Al5As3Se3 (Pmm2)
functional: DFT-r2SCAN
mean on site force constant (Al): 166 N/m
mean on site force constant (As): 182 N/m
mean on site force constant (Se): 129 N/m

PdPtF6 (P21/c)
functional: DFT-r2SCAN
mean on site force constant (Pd): 213 N/m
mean on site force constant (Pt): 807 N/m
mean on site force constant (F): 155 N/m

Sr7H12Cl2 (P-6)
functional: DFT-r2SCAN
mean on site force constant (Sr): 95 N/m
mean on site force constant (H): 42 N/m
mean on site force constant (Cl): 48 N/m

spinel MnRh2O4
functional: r2SCAN+U
mean on site force constant (Mn): 143 N/m
mean on site force constant (Rh): 499 N/m
mean on site force constant (O): 230 N/m